First-principles data

When Cd3SeTe2 (space group I-4m2) is calculated with DFT (PBEsol), the conventional cell volume (Z = 2) is 384.7 Å³.
We ran PBE+U on Ba2MnSO6 (space group Fm-3m) and found that its volume of the unit cell (Z = 4) is 503.2 Å³ and its volume per atom is 12.58 Å³.
We ran r2SCAN+rVV10 on monoclinic CsAuTiSe<sub>3</sub> (space group C2/m, No. 12) and found that its volume of the conventional unit cell is 746.9 Å³, its number of atoms in the cell is 24 and its volume per atom is 31.12 Å³.
We ran PET-OMat-S+D3(BJ) (machine-learned potential) on Sm<sub>2</sub>Hf<sub>2</sub>O<sub>7</sub> pyrochlore and found that its unit cell volume is 1182 Å³ and its number of atoms in the cell is 88.
When NbCo2Al3 (space group P4/mmm) is calculated with DFT (PBEsol), the volume of the unit cell is 77.49 Å³ and the number of atoms in the cell is 6.
We ran r2SCAN+D4 on CaF2 (space group Pnnm) and found that its cell volume V (6 atoms) is 94.43 Å³.
When rhombohedral La<sub>8</sub>Ir<sub>3</sub>PdAu<sub>4</sub> (space group R-3m, No. 166) is calculated with DFT (r2SCAN), the unit-cell volume (hexagonal axes, 48 atoms) is 1351 Å³.
We ran rVV10 on rhombohedral PbAs<sub>2</sub>S<sub>4</sub> (space group R-3m, No. 166) and found that its unit cell volume (hexagonal axes, 21 atoms) is 477.9 Å³ and its volume per atom is 22.76 Å³.